r2SCAN+rVV10 gives Co₂MnSi(111)/AgCuS(100) (remark: this method failed a lab check: work of separation) an interface separation energy of 2.64 J m-2.
r2SCAN+rVV10 predicts that Mg3SnP2Se2 (Pnma) has a computed band gap of 1.28 eV.
TASK predicts that a (10-10) film of HfRhAs (about 11 Å thick (on the ordered crystal's own axes)) has a WF of 3.14 eV.
HSE06 predicts that CoPtGeSi₃ (R3m) has a C33 of 209.5 GPa, a C44 of 48.45 GPa, a Poisson's ratio (Voigt–Reuss–Hill average) of 0.374, a longitudinal wave velocity of the polycrystalline aggregate of 5.431 km s⁻¹, a transverse acoustic velocity vT in polycrystalline form of 2.436 km s⁻¹ and a Debye characteristic temperature from elastic data of 335.3 K.
r2SCAN+rVV10 predicts that RbTlSiTe₂S (C2/m) has a silicon electric field gradient (Vzz) of 1.94 ×10²¹ V/m², a Si quadrupolar asymmetry parameter ηQ of 0.80, a sulfur electric field gradient (Vzz) of -12.3 ×10²¹ V/m², a S quadrupolar asymmetry parameter ηQ of 0.59, a magnitude of the S quadrupole coupling constant of 20.6 MHz and a highest-frequency S NQR line of 10.9 MHz.
vdW-DF2 predicts that a V₇Co₆(101̄1) slab (R3̄m) (4.0 Å slab) (remark: doubtful: it includes the strain energy of another functional's geometry) has a specific surface energy of 2.48 J m-2.
r2SCAN predicts that Nb₁₂MoIn₃ (Pmmm) has a free-carrier plasma energy without interband screening of 2.88 eV, an unscreened plasma energy (minimum over polarisation directions) of 2.73 eV, an energy of the lowest plasmon mode of 19.65 eV, a plasmonic quality factor −ε1/ε2 at 633 nm of 0.23, a solar absorptance of an opaque sample of 34 % and a luminous transmittance of a 10 nm thick film of 18 %.
HSE06 + SOC gives the Ga₀.₆₂₅Al₀.₃₇₅Sb/InSb₀.₀₆₂₅As₀.₉₃₇₅ interface on a (001) In₀.₃₁₂₅Ga₀.₆₈₇₅Sb substrate (remark: a layer has next to no gap) a conduction-band edge of InSb0.0625As0.9375 above that of Ga0.625Al0.375Sb of -1.08 eV, a valence-band edge of Ga0.625Al0.375Sb above that of InSb0.0625As0.9375 of 0.290 eV, a computed band gap Eg of Ga0.625Al0.375Sb of 0.806 eV and a computed band gap Eg of InSb0.0625As0.9375 of 0.0169 eV.
r2SCAN predicts that SrGeOS2 (P212121) (remark: signs depend on the cell's orientation) has an ionic part of the EO coefficient r63 of 1.26 pm/V, an ionic part of the EO coefficient r41 of 0.83 pm/V and an ionic part of the EO coefficient r52 of -0.38 pm/V.
r2SCAN predicts that CaAl2O4 (C2221) has a ΔHf of -3.24 eV atom⁻¹. Experiment gives CaAl2O4 (P21/c) a formation enthalpy of -2326.3 kJ/mol, or -3.4444 eV/atom (298.15 K).
r2SCAN+U gives Zn3Fe2Al4O12 (C2/m) a bulk modulus divided by modulus of rigidity of 2.06, a speed of longitudinal sound waves of 8.24 km s⁻¹, a sound velocity vT (shear mode) of 4.47 km s⁻¹, a mean sound velocity vm of 4.99 km s⁻¹, a Debye characteristic temperature of 692 K and a κph,min of 2.1 W m-1 K-1.
PBE0 predicts that Ga₄Al₄P₅As₃ (Pmm2) (under an applied pressure of 8 GPa) has a computed minimum direct band gap of 2.705 eV and a median of the energy distribution of optical transitions of 6.173 eV.
r2SCAN gives alpha-Sn2P2O7 (P21/c) a bulk modulus B of 26 GPa.
LDA predicts that the (311) surface of CeN (Fm-3m) has a WF of 2.61 eV.
Boltzmann equation in r2SCAN+U, with V's mass set to 24.3 gives Mg₂VO₃ (P3̄m1) (temperature: 300, mass of: V, mass: 24.3) a r2SCAN+U BTE mode-averaged phonon linewidth normalized by frequency at 300 K with mass substitution on one element of 0.50 %, a relative coherence contribution to the lattice thermal conductivity at 300 K (BTE, r2SCAN+U, mass of one element modified) of 0.79 %, a 4ph share of the total scattering rate of heat-carrying phonons at 300 K (r2SCAN+U phonon BTE, mass substitution on one element) of 9.6 % and a phonon mean free path at 50% cumulative lattice thermal conductivity at 300 K (BTE, r2SCAN+U, one element's mass changed) of 31.1 nm.
r2SCAN predicts that La2Pd6As (R-3m) has a magnitude of the As quadrupole coupling constant of 12.0 MHz and a highest-frequency As NQR line of 6.01 MHz.